First-principles data

CaCo₂B₆ (Immm, orthorhombic) by r2SCAN meta-GGA -> electric field gradient Vzz at Ca -0.45 ×10²¹ V/m², quadrupole asymmetry parameter for calcium 0.88, Ca NQCC (absolute value) 0.443 MHz, highest Ca NQR frequency 0.087 MHz, electric field gradient Vzz at Co -2.60 ×10²¹ V/m², quadrupole asymmetry parameter for cobalt 0.61
Ba₃GeS₅ (Pnma, orthorhombic) by r2SCAN+rVV10 -> electric field gradient Vzz at Ge 1.34 ×10²¹ V/m², quadrupole asymmetry parameter for germanium 0.84, Ge NQCC (absolute value) 6.34 MHz, highest Ge NQR frequency 0.993 MHz
KLiBe2Cl6 (R-3) by r2SCAN+rVV10 -> electric field gradient Vzz at K -0.52 ×10²¹ V/m², quadrupole asymmetry parameter for potassium 0.00, K NQCC (absolute value) 0.759 MHz, highest K NQR frequency 0.379 MHz, electric field gradient Vzz at Li 0.00 ×10²¹ V/m², electric field gradient Vzz at Be 0.98 ×10²¹ V/m²
AlTa3S6 (P63/mcm) by r2SCAN meta-GGA -> electric field gradient Vzz at Al -0.73 ×10²¹ V/m², quadrupole asymmetry parameter for aluminum 0.00, Al NQCC (absolute value) 2.58 MHz, highest Al NQR frequency 0.774 MHz, electric field gradient Vzz at S 4.27 ×10²¹ V/m², quadrupole asymmetry parameter for sulfur 0.25
Ba₂PdPtGa₆ (R-3m, rhombohedral) by r2SCAN meta-GGA -> electric field gradient Vzz at Ga -7.83 ×10²¹ V/m², quadrupole asymmetry parameter for gallium 0.92, Ga NQCC (absolute value) 32.4 MHz, highest Ga NQR frequency 18.3 MHz
CaNi₂Sn₂ (I4/mmm, tetragonal) by r2SCAN meta-GGA -> electric field gradient Vzz at Ca -0.67 ×10²¹ V/m², quadrupole asymmetry parameter for calcium 0.00, Ca NQCC (absolute value) 0.661 MHz, highest Ca NQR frequency 0.142 MHz, electric field gradient Vzz at Ni -0.07 ×10²¹ V/m², quadrupole asymmetry parameter for nickel 0.00
Ca₂FeAl₂Si₃O₁₃ (P2₁/m, monoclinic) by r2SCAN+U -> electric field gradient Vzz at Fe -11.1 ×10²¹ V/m², quadrupole asymmetry parameter for iron 0.36
Sc₅GeTe₄ (I4/m, tetragonal) by r2SCAN meta-GGA -> electric field gradient Vzz at Ge 6.59 ×10²¹ V/m², quadrupole asymmetry parameter for germanium 0.00, Ge NQCC (absolute value) 31.2 MHz, highest Ge NQR frequency 5.21 MHz, electric field gradient Vzz at Te 3.38 ×10²¹ V/m², quadrupole asymmetry parameter for tellurium 0.10